Compound & Symmetry & Case & Functional & Result \\
\hline
Hf-Mo-Ga compound Hf2MoGa5 & I4/mmm & neutral N interstitial (N_i), 32-atom host supercell & r2SCAN+SOC & D(E) averaged from about 0.4 eV below to about 0.4 eV above EF 0.432 states/eV per atom \\
Cs2CoCl4 & Pnma & - & r2SCAN+U+rVV10 and HSE06 & frequency of the most intense IR-active phonon 320 cm⁻¹; infrared intensity IIR of the strongest IR-active phonon 131 km/mol; total infrared absorption intensity 638 km/mol; largest ωLO among the polar modes 338 cm⁻¹ \\
ordered Ge0.4375Si0.5625 & P1 & - & HSE & calculated lowest direct bandgap 1.18 eV; calculated band gap with SOC 1.00 eV \\
HfZrMnSi2 & C2/m & - & r²SCAN & mean atomic volume 16.5 A^3/atom \\
HfZr3S8 & R-3m & - & HSE06 + spin-orbit coupling & Seebeck coefficient α at 900 K without doping -207 μV/K \\
Cu-Ag-Au compound CuAg4Au4 & I4/mmm & - & r²SCAN & volume-normalized absorption cross section of a small nanosphere in water (400–700 nm) 37 μm²/μm³; volume-normalized absorption cross section of a small nanosphere in water (700–1350 nm) 0.83 μm²/μm³ \\
K2Pb(OH)6 & R-3 & - & r²SCAN & K/μ 2.41; longitudinal wave velocity 3.85 km/s; S-wave velocity VS 1.99 km/s; mean sound velocity vm 2.23 km/s; Debye temperature (ΘD) 299 K; minimum lattice thermal conductivity 0.89 W/mK \\
sodium nickel neptunium oxide (NaNi2NpO6) & R3 & - & r2SCAN+U shifted to the HSE06 gap & static index of refraction (electronic only) 2.26; high-frequency relative permittivity 5.09; index of refraction at 589 nm 2.40; long-wavelength birefringence 0.031; refractive-index anisotropy at 589 nm 0.046; absorption threshold for vertical transitions at α = 1 μm⁻¹ 2.48 eV \\
Ba5Ca & C2/m & - & r²SCAN & ⟨q_Bader⟩(Ba) 0.21 e; ⟨q_Bader⟩(Ca) -1.04 e \\
ordered Hf0.5Zr0.5O2 & Pc & substitutional F on the O site neighboring substitutional F on the O site (F_O–F_O), atomically ordered alloy & PBE0 & binding energy Eb for F_O• + F_O• → (F_O–F_O)•• (positive = bound) -0.16 eV \\
NaH3N3C3O3Cl & R3m & biaxially strained by -2.25% in the (0001) plane & G0W0+BSE & binding energy Eb of the lowest-energy direct exciton 3.670 eV; RI at 589 nm (incl. excitons) 1.562 \\
SrSO4 & P2_1/c & - & r²SCAN & electron effective mass mn* (density of states) 0.49 m_e; conduction band effective density of states Nc at 300 K 8.6e+18 cm⁻³; energy separation between the two lowest conduction bands 1.12 eV; effective mass of holes 8.2 m_e; density of states effective mass of holes 13 m_e; effective valence band density of states (300 K) 1.2e+21 cm⁻³ \\